Co4MgScB4 (P4/mmm) / r2SCAN / Mg NQCC (absolute value): 9.23 MHz / highest Mg NQR frequency: 2.77 MHz / V_zz(Co): 3.10 ×10²¹ V/m² / Co quadrupolar asymmetry parameter η_Q: 0.08 / Co NQCC (absolute value): 31.4 MHz / highest Co NQR frequency: 6.73 MHz
BaRuIrB2 (I-4m2) / r2SCAN / Ru NQCC (absolute value): 158 MHz / highest Ru NQR frequency: 47.3 MHz / V_zz(B): 1.68 ×10²¹ V/m² / B quadrupolar asymmetry parameter η_Q: 0.03 / B NQCC (absolute value): 1.65 MHz / highest B NQR frequency: 0.827 MHz
C4H14N2O10Te2V2 (P-1) / r2SCAN+U+rVV10 / V NQCC (absolute value): 2.89 MHz / highest V NQR frequency: 0.582 MHz / V_zz(Te): -52.5 ×10²¹ V/m² / Te quadrupolar asymmetry parameter η_Q: 0.02
Ir5TiSc2B2 (P4/mbm) / r2SCAN / Ti NQCC (absolute value): 5.25 MHz / highest Ti NQR frequency: 1.13 MHz
GaCuIrCa2 (Imm2) / r2SCAN / Cu NQCC (absolute value): 45.1 MHz / highest Cu NQR frequency: 23.7 MHz / V_zz(Ga): 10.7 ×10²¹ V/m² / Ga quadrupolar asymmetry parameter η_Q: 0.52 / Ga NQCC (absolute value): 44.3 MHz / highest Ga NQR frequency: 23.1 MHz
Y4GeAs2S (P2/m) / r2SCAN / S NQCC (absolute value): 2.01 MHz / highest S NQR frequency: 1.07 MHz
RbSbP2S6 (P21) / r2SCAN+rVV10 / Sb NQCC (absolute value): 192 MHz / highest Sb NQR frequency: 57.2 MHz
SnMnSc (P-62m) / r2SCAN / Mn NQCC (absolute value): 17.1 MHz / highest Mn NQR frequency: 4.60 MHz